Calculated properties

Calculations on Be2GeP4Si in I-4 (temperature: 600, bands: hse06, doping: 21) with Boltzmann transport at a constant relaxation time (r2SCAN's bands fitted to HSE06's, with spin-orbit coupling) yield a Seebeck coefficient at 600 K and an electron concentration of 10²¹ cm⁻³ in the constant relaxation time approximation of -75 μV K⁻¹, an electron transport effective mass at 600 K and a carrier density of 10²¹ cm⁻³ of 0.62 m_e, a Fermi surface complexity factor at an electron concentration of 10²¹ cm⁻³ and 600 K of 3.1, a power factor S²σ at optimal electron doping at 600 K for a relaxation time of 10 fs of 22.9 μW/(cm K²), an n-type PF_max (best axis, 600 K, τ = 10 fs) of 28.1 μW/(cm K²) and a peak σS² along the most favorable axis relative to σS² along the least favorable axis at equal n-type doping (600 K) of 1.9.